* BaYAgS2Te (Cmcm): r2SCAN unit-cell volume 689.7 Å³, number of formula units Z 4, volume per atom 28.74 Å³
* Ga2AlBP4 (Pm): PBEsol cell volume 142.5 Å³, number of formula units Z 1, volume per atom 17.81 Å³